Calculated properties

We ran rev-vdW-DF2 on Mg8Hf3ZrPb4 [I4/mmm] and found that its density of states N(E) averaged over approximately EF ± 0.4 eV is 0.508 states/eV per atom.